Simulation summary

PuCoC2 (Amm2) by r2SCAN meta-GGA => volume of the conventional unit cell 98.40 Å³, number of formula units Z 2
KTlPb2Cl6 (R3) by PET-MAD-S 1.6 (machine-learned potential) => volume of the conventional unit cell (hexagonal axes, Z = 3) 1007 Å³, volume per atom 33.56 Å³
Al2NiTi (P4/mmm, no. 123) by PET-OMat-S (machine-learned potential) => volume of the conventional unit cell (Z = 1) 56.10 Å³, volume per atom 14.02 Å³
anhydrite (CaSO4) (Cmcm, no. 63) by r2SCAN+rVV10 => volume of the conventional unit cell 299.5 Å³, number of formula units Z 4
Cu2SrSb2 (P4/nmm, no. 129) by r2SCAN meta-GGA => volume of the conventional unit cell 224.7 Å³, number of formula units Z 2, volume per atom 22.47 Å³
Hf4Mn (I4/m) by HISS => volume of the conventional unit cell 201.7 Å³, number of formula units Z 2
RuScNOF6 (Cm, no. 8) by optB86b-vdW => volume of the conventional unit cell (Z = 4) 624.4 Å³
SnTl2F6 (P-3m1, no. 164) by r2SCAN meta-GGA => volume of the conventional unit cell 151.7 Å³, number of formula units Z 1, volume per atom 16.85 Å³
La2AgAu2Al5 (Ibam) by r2SCAN meta-GGA => volume of the conventional unit cell (40 atoms) 836.4 Å³
Ti2ZrRh (P4/mmm) by PET-OMat-S (machine-learned potential) => volume of the conventional unit cell 69.37 Å³, number of formula units Z 1, volume per atom 17.34 Å³
Ga2PdIrLa (P4/nmm, no. 129) by r2SCAN meta-GGA => volume of the conventional unit cell 192.9 Å³, number of atoms in the cell 10
BiCa4Te2Br (I4/mmm, no. 139) by r2SCAN+D4+SOC => volume of the conventional unit cell (Z = 2) 508.8 Å³, volume per atom 31.80 Å³
CdGe2ZnO4 (Pm, no. 6) by MACE-MPA-0 (machine-learned potential) => volume of the conventional unit cell (8 atoms) 126.4 Å³, volume per atom 15.79 Å³
HfTaPt10 (C2/m) by GGA-PBEsol => volume of the conventional unit cell 370.8 Å³, number of atoms in the cell 24, volume per atom 15.45 Å³
AgNaSe (P4/nmm, no. 129) by HSE06 hybrid DFT => volume of the conventional unit cell 132.2 Å³, number of formula units Z 2, volume per atom 22.04 Å³
GaIn3P4 (Pmm2, no. 25) by r2SCAN meta-GGA => volume of the conventional unit cell 194.3 Å³, number of formula units Z 1
MoPt (P4/nmm) by MS-PBEl => volume of the conventional unit cell 60.72 Å³, number of formula units Z 2
ZnPd3Zr8 (P4/mmm, no. 123) by r2SCAN meta-GGA => volume of the conventional unit cell 240.8 Å³, number of atoms in the cell 12
FeLaCa2O6 (Fm-3m, no. 225) by r2SCANh (remark: not the ground state) => volume of the conventional unit cell (40 atoms) 546.3 Å³
ZrS2 (Fm-3m) by PET-MAD-S 1.6 (machine-learned potential) => volume of the conventional unit cell 243.4 Å³, number of formula units Z 4
SnPb3Se4 (R-3m, no. 166) by r2SCAN meta-GGA => volume of the conventional unit cell (hexagonal axes, Z = 3) 694.2 Å³
SnRh2Ti (I4/mmm, no. 139) by r2SCAN meta-GGA => volume of the conventional unit cell (Z = 2) 124.1 Å³
Sn6S5Se (Amm2, no. 38) by optB88-vdW => volume of the conventional unit cell (24 atoms) 624.6 Å³, volume per atom 26.02 Å³
Mn2CaAs2 (P21/m, no. 11) by PET-OMat-S (machine-learned potential) => volume of the conventional unit cell 183.7 Å³, number of atoms in the cell 10
Ir2BiO7 (P4122, no. 91) by r2SCAN+rVV10 => volume of the conventional unit cell 509.6 Å³, number of formula units Z 4
SnZr3O8 (I-42m, no. 121) by r2SCAN meta-GGA => volume of the conventional unit cell (24 atoms) 273.6 Å³
NiPd3 (C2/c, no. 15) by MACE-MPA-0 (machine-learned potential) => volume of the conventional unit cell (16 atoms) 230.6 Å³, volume per atom 14.41 Å³
Ti3La2Cs2O10 (I4/mmm, no. 139) by r2SCAN meta-GGA => volume of the conventional unit cell 496.1 Å³, number of formula units Z 2
Ni4W (Immm, no. 71) by MACE-MPA-0 (machine-learned potential) => volume of the conventional unit cell 118.9 Å³, number of formula units Z 2
spinel Cr2CoO4 by HSE06 hybrid DFT => volume of the conventional unit cell (Z = 8) 577.9 Å³, volume per atom 10.32 Å³
Cu2Pt3Ba (P6/mmm, no. 191) by HSEsol => volume of the conventional unit cell 105.4 Å³, number of atoms in the cell 6
ScO2 (C2/m, no. 12) by SevenNet-0 (machine-learned potential) => volume of the conventional unit cell 131.0 Å³, number of atoms in the cell 12